At the r2SCAN meta-GGA level, Ta3WMn4 (Pmmm, #47) shows a DOS at EF of 0.30 per eV per atom.
At the r²SCAN+rVV10 level, CsAgZrSeS2 (P2_1/m, #11) shows a nearest-neighbour Ag–S distance of 2.50 Å, a nearest-neighbour Zr–S distance of 2.60 Å, a nearest-neighbour Zr–Se distance of 2.66 Å and a nearest-neighbour Cs–S distance of 3.44 Å.
According to HSE06 hybrid DFT, La2Pd4BiSb3 (P-4m2, #115) has a computed band gap with SOC of 0.00 eV.
At the r2SCAN meta-GGA level, SrAu4Sn12 (Im-3, #204) shows a PDOS(EF) of strontium 4d orbitals per eV per atom of Sr of 0.17, a PDOS(EF) of gold 5d orbitals per eV per atom of Au of 0.031, a PDOS(EF) of tin 5s orbitals per eV per atom of Sn of 0.032 and a PDOS(EF) of tin 5p orbitals per eV per atom of Sn of 0.41.
At the r²SCAN+U level, Sr5Mn5O13 (P4/m, #83) shows a phonon cutoff frequency of 741 cm⁻¹, a maximum longitudinal phonon frequency at the Gamma point of 721 cm⁻¹, a mean phonon frequency of 315 cm⁻¹, an equivalent Debye temperature for the first phonon frequency moment of 604 K, a largest phonon band gap of 19 cm⁻¹ and an energy of zero-point lattice vibrations of 58.5 meV per atom.
According to r2SCAN meta-GGA, Na3Sc2PaSe6 (C2/m) has a largest local spin moment inside an integration sphere of 1.11 Bohr magnetons.
At the GAM level, LiScTe2 (P-3m1) shows an electron effective mass m* of 0.69 m_0.
At the AFQMC on cohesion (against r²SCAN) level, ordered ZnTe0.75Se0.25 (I-42m, #121) shows a ΔE_coh (AFQMC − DFT) of 0.03 eV atom⁻¹.
At the RPA@r²SCAN level, CoCN2 (P63/mmc) shows a formation enthalpy of 0.38 eV atom⁻¹.
According to r2SCAN meta-GGA, BaZr4O9 (Pmmn) has a V/N of 15.5 A^3/atom.
According to r2SCAN meta-GGA, the (111) surface of Co2TiGa (Fm-3m) (ending in half a plane of Ti over Co) has a Δz of surface Ti (positive away from the slab center) of -0.17 Å.
According to r²SCAN+rVV10, 64SnO2-36ZnO glass (mol%) (remark: a learned potential made the glass; this method failed its lab check; its conductivities tend to be low) has a κAF at 100 K of 0.447 W/(m K), a κAF at 150 K of 0.592 W/(m K), a κAF at 200 K of 0.693 W/(m K), a κAF at 250 K of 0.763 W/(m K), a κAF at 400 K of 0.872 W/(m K) and a κAF at 500 K of 0.905 W/(m K).